Computed values

| formula | symmetry | case | functional | remark | result |
|---|---|---|---|---|---|
| tetragonal Fe5Pt4Ni intermetallic | P4/mmm | - | r2SCAN | - | elastic constant C13 162.2 GPa; elastic constant C33 310.1 GPa; elastic constant C44 100.8 GPa; largest local magnetic moment (spin contribution) 3.263 Bohr magnetons; Poisson's ratio (Hill) 0.322; speed of sound (longitudinal, polycrystalline) 4.889 km/s |
| orthorhombic NbRuPdPt intermetallic | Pmmm | - | r2SCAN | - | Nb-4d N(E_F) per eV per Nb atom 0.32; Ru-4d N(E_F) per eV per Ru atom 1.19; Pd-4d N(E_F) per eV per Pd atom 0.60; Pt-5d N(E_F) per eV per Pt atom 0.64 |
| pyrite-type stannic oxide | - | vacant Sn site | r²SCAN with HSE06 band edges | further charges may be stable | no-phonon line energy for electron trapping by the defect in charge state +3 1.30 eV; d_FC (electron capture, initial charge state +3) 1.11 eV; average phonon energy ⟨ħω⟩ for electron trapping at a defect of charge +3 77 meV; lower-bound estimate of the Huang–Rhys parameter S for electron trapping in charge state +3 14.4; classical CC-diagram barrier to nonradiative electron trapping by a defect of charge +3 0.01 eV |
| MgAg/O-terminated diamond (110) stack | - | - | r2SCAN | - | interfacial energy -1.18 J m⁻² |
| monoclinic As4 B5 Ga3 N4 | Cm | neutral Ga-on-As antisite defect (site 3 of 4), 32-atom cell, from the pure elements | PBEsol | - | defect formation energy 0.97 eV |
| monoclinic P2 Pt1 S3 Y6 | C2/m | - | r2SCAN | - | heat of formation -1.99 eV/atom |
| orthorhombic magnesium palladium antimonide (Mg6Pd5Sb) | Immm | - | r2SCAN | - | mean Bader charge on magnesium atoms 1.58 e; mean Bader charge on palladium atoms -1.64 e; mean Bader charge on antimony atoms -1.32 e |
| orthorhombic Ba2Au5Sn3 intermetallic | Ibam | - | r2SCAN | - | N(E_F) including spin-orbit coupling 0.44 per eV per atom |